Simulation summary

Q: What does AM05 give for B4As3P [No. 215] (remark: doubtful)?
A: The average ε∞ is 9.739 and the mean long-wavelength refractive index is 3.121.

Task: estimate the r2SCAN with HSE06 band edges result for a Nb substitutional on Zr (NbZr) in Zr3Sr2O8 [No. 12] (Wyckoff site 4h, x = 0, y = 0.26, z = 0.5) (remark: further charges may be stable).
Answer: PL band width W(300 K) for hole capture by the 0 state 0.73 eV